| Compound | Symmetry | Method | Remark | Result |
|---|---|---|---|---|
| rhombohedral Y$_4$MnCr$_3$O$_{14}$ | R-3m | r2SCAN+U | - | volume of the unit cell (hexagonal axes, Z = 3) 735.9 Å³ |
| tetragonal LaPdGa$_6$ | P4/mmm | DFT (r2SCAN) | - | unit-cell volume (8 atoms) 151.8 Å³ |
| tetragonal InGaS$_2$ | I4/mcm | DFT (LDA) | - | unit-cell volume (16 atoms) 341.4 Å³ |
| monoclinic Tl$_2$HfSi$_2$O$_7$ | P2$_1$/m | DFT (r2SCAN) | - | cell volume V 349.4 Å³; number of formula units Z 2 |
| HfZrO$_4$ | Pmmn | SevenNet-l3i5+D3(BJ) (machine-learned potential) | - | unit cell volume 135.2 Å³; number of atoms in the cell 12; volume per atom 11.27 Å³ |
| rhombohedral ZrMo$_4$ | R-3m | PET-OMat-S (machine-learned potential) | - | volume of the unit cell (hexagonal axes) 251.3 Å³; number of atoms in the cell 15 |
| tetragonal BaCoFeAs$_2$ | I-4m2 | DFT-PBEsol | - | conventional cell volume (10 atoms) 189.4 Å³; volume per atom 18.94 Å³ |
| Cs2RbNbOF5 | I4mm | SevenNet-0 (machine-learned potential) | - | conventional cell volume 433.7 Å³; number of formula units Z 2; volume per atom 21.69 Å³ |
| δ3-MoN | - | PBEsol, at 300 K with vibrations, on the crystal relaxed again in that | - | unit cell volume 158.4 Å³; number of formula units Z 8 |
| cubic MgYCu$_2$ | Fm-3m | PET-OMAD-S (machine-learned potential) | - | unit cell volume 282.8 Å³; number of atoms in the cell 16 |
| Ti3Sb | Pm-3n | DFT-PBE | - | cell volume (Z = 2) 142.2 Å³ |
| Cd3Zn2S3TeSe | P1 | DFT-PBEsol | - | volume of the conventional unit cell (20 atoms) 492.6 Å³ |
| wurtzite InAs | - | DFT-PBE | - | unit cell volume 117.6 Å³; number of atoms in the cell 4 |
| TiNb2Sn | P42/mmc | hybrid DFT (HSE06) | - | cell volume 145.6 Å³; number of formula units Z 2; volume per atom 18.20 Å³ |
| cubic CoI$_2$ | I-43m | r2SCAN+U | - | cell volume V 1794 Å³; number of atoms in the cell 36 |
| monoclinic Mg$_2$CdTe$_3$ | Cc | r2SCAN+rVV10 | - | unit cell volume 810.5 Å³; number of atoms in the cell 24 |
| CoPt3Ni2 | C2/m | EAM (force field) | - | unit cell volume 152.6 Å³; number of formula units Z 2; volume per atom 12.72 Å³ |
| cubic BaSrHfZrO$_6$ | F-43m | SevenNet-0 (machine-learned potential) | - | cell volume 592.4 Å³; number of formula units Z 4; volume per atom 14.81 Å³ |
| monoclinic HgGe$_2$O$_5$ | C2/c | DFT (r2SCAN) | - | unit cell volume 375.4 Å³; number of atoms in the cell 32 |
| tetragonal Ba$_2$Cd$_2$BiSb$_3$ | P-4m2 | r2SCAN+rVV10 | - | volume of the unit cell (Z = 1) 258.2 Å³; volume per atom 32.28 Å³ |
| triclinic Li$_4$Ta$_7$Nb$_5$O$_{32}$ | P1 | DFT-PBEsol | - | volume of the unit cell (48 atoms) 546.8 Å³ |
| orthorhombic YTiCu$_2$Pd$_4$ | Pmm2 | DFT-PBEsol | - | volume of the unit cell 121.3 Å³; number of atoms in the cell 8 |
| cubic LaPb$_3$ | Pm-3m | WC | - | unit cell volume 118.3 Å³; number of atoms in the cell 4 |
| monoclinic Mg$_6$Pt$_5$Cu | P2/m | DFT (r2SCAN) | - | volume of the unit cell (Z = 1) 185.0 Å³ |
| 1T-PdTe$_2$ | - | PET-OMAD-S (machine-learned potential) | - | volume of the conventional unit cell (3 atoms) 71.25 Å³ |
| monoclinic InNbO$_3$ | C2/m | DFT (r2SCAN) | - | cell volume V (Z = 4) 321.0 Å³ |
| orthorhombic BaSrTi$_2$O$_6$ | Imm2 | DFT-PBE | - | unit cell volume (20 atoms) 258.6 Å³ |
| cubic SrCaAlNbO$_6$ | F-43m | TM | - | cell volume V (Z = 4) 462.9 Å³; volume per atom 11.57 Å³ |
| rhombohedral Pb$_5$SSe$_2$Te$_2$ | R3m | DFT (r2SCAN) | - | unit-cell volume (hexagonal axes) 1855 Å³; number of formula units Z 6 |
| tetragonal La$_2$Cu$_2$O$_2$TeSe | P4mm | DFT (r2SCAN) | - | unit cell volume (Z = 1) 154.4 Å³ |
| tetragonal Si$_2$GeC | P-4m2 | SevenNet-0 (machine-learned potential) | doubtful: it relaxed to a cell whose proportions differ from the given one's by over 8% | unit cell volume (Z = 1) 59.40 Å³ |
| hcp Ag | P6$_3$/mmc | DFT (LDA) | - | conventional cell volume 32.54 Å³; number of atoms in the cell 2 |